Computed values

We ran r2SCAN on SrAu4Al2 in I4/mmm, tetragonal and found that its unit cell volume (14 atoms) is 266.7 Å³.
We ran r2SCAN on A15 V3Pt in Pm-3n, cubic and found that its volume of the conventional unit cell (8 atoms) is 110.2 Å³.
When C6H16Br2GeP2 in C2/c, monoclinic is calculated with r2SCAN+rVV10, the unit-cell volume is 1200 Å³, the number of formula units Z is 4 and the volume per atom is 11.11 Å³.
We ran r2SCAN+rVV10 on HfZr2O in C2/c, monoclinic and found that its volume of the conventional unit cell (16 atoms) is 280.8 Å³.